wurtzite ZnTe (P63mc), -2.4% biaxial strain in the (0001) plane
functional: PBEsol
lowest optical phonon at the zone centre (negative if imaginary): 35.94 cm⁻¹
mean lattice thermal conductivity at 300 K: 16.88 W/(m K)
lattice thermal conductivity across the c axis at 300 K: 16.74 W/(m K)
mean lattice thermal conductivity at 300 K with a single isotope of each element: 17.66 W/(m K)
lab value: unstrained ZnTe (cubic, F-43m): thermal conductivity 0.18 W/(cm K), or 18 W/(m K) (300 K)

silver subfluoride (Ag₂F), under uniaxial strain of +1% in the [1-100] direction
functional: r2SCAN
lowest optical phonon at the zone centre (negative if imaginary): 79.09 cm⁻¹

hcp cadmium (P6₃/mmc), under 1 GPa pressure
functional: LDA
lowest optical phonon at the zone centre (negative if imaginary): 46.20 cm⁻¹

AgCuGa (P3m1)
functional: r2SCAN
lowest optical phonon at the zone centre (negative if imaginary): 66.90 cm⁻¹

YGaPb (F-43m)
functional: PBEsol
lowest optical phonon at the zone centre (negative if imaginary): 102.1 cm⁻¹

BaMg₂Sb₂ (P-3m1), under 3 GPa pressure
functional: PBEsol
lowest optical phonon at the zone centre (negative if imaginary): 75.21 cm⁻¹
mean lattice thermal conductivity at 300 K: 8.639 W/(m K)
lattice thermal conductivity across the c axis at 300 K: 8.687 W/(m K)
lattice thermal conductivity along the c axis at 300 K: 8.543 W/(m K)
mean lattice thermal conductivity at 300 K with a single isotope of each element: 8.819 W/(m K)

HfMoCP (P3m1)
functional: PET-OMAD-S (machine-learned potential)
lowest optical phonon at the zone centre (negative if imaginary): 144.1 cm⁻¹

NbIr (Pmma)
functional: PBEsol
lowest optical phonon at the zone centre (negative if imaginary): 70.69 cm⁻¹

ordered Ga₀.₇₅Al₀.₂₅N (P3m1)
functional: PBEsol
lowest optical phonon at the zone centre (negative if imaginary): 107.2 cm⁻¹
mean lattice thermal conductivity at 300 K: 152.2 W/(m K)
lattice thermal conductivity across the c axis at 300 K: 173.8 W/(m K)
lattice thermal conductivity along the c axis at 300 K: 108.8 W/(m K)
mean lattice thermal conductivity at 300 K with a single isotope of each element: 167.5 W/(m K)

α-magnesium
functional: PBEsol
lowest optical phonon at the zone centre (negative if imaginary): 128.2 cm⁻¹
resistivity from phonons at 300 K (in the basal plane): 4.011 μΩ cm
resistivity from phonons at 300 K (along c): 3.425 μΩ cm
electrons' mean free path at 300 K: 26.31 nm
lab value: resistivity 4.5 μΩ cm (hexagonal, single crystal, in the basal plane, 298 K), resistivity 3.85 μΩ cm (hcp, single crystal, along c, 293 K)

LiAg₇ (Fm-3m)
functional: MACE-MPA-0 (machine-learned potential)
lowest optical phonon at the zone centre (negative if imaginary): 56.22 cm⁻¹

Ti₂InB (P6₃/mmc)
functional: r2SCAN
lowest optical phonon at the zone centre (negative if imaginary): 62.55 cm⁻¹

hexagonal zinc sulfide, +3% isotropic strain within the (0001) plane
functional: PBEsol
lowest optical phonon at the zone centre (negative if imaginary): 69.68 cm⁻¹
mean lattice thermal conductivity at 300 K: 28.74 W/(m K)
lattice thermal conductivity along the c axis at 300 K: 28.45 W/(m K)
lab value: unstrained ZnS (cubic, F-43m): thermal conductivity 26.6 W/(m K) (single crystal, 298 K); unstrained ZnS (phase not stated): thermal conductivity 27.2 W/(m K) (293 K)

InBPSb (P3m1)
functional: PBEsol
lowest optical phonon at the zone centre (negative if imaginary): 54.30 cm⁻¹

bulk Janus 2H-MoSSe, +2% isotropic strain within the (0001) plane
functional: rev-vdW-DF2
lowest optical phonon at the zone centre (negative if imaginary): 27.12 cm⁻¹
mean lattice thermal conductivity at 300 K: 36.50 W/(m K)
lattice thermal conductivity across the c axis at 300 K: 52.98 W/(m K)
lattice thermal conductivity along the c axis at 300 K: 3.538 W/(m K)
mean lattice thermal conductivity at 300 K with a single isotope of each element: 41.00 W/(m K)

TaMo₂CN₂ (P-6m2)
functional: PET-MAD-S 1.6 (machine-learned potential)
lowest optical phonon at the zone centre (negative if imaginary): 125.0 cm⁻¹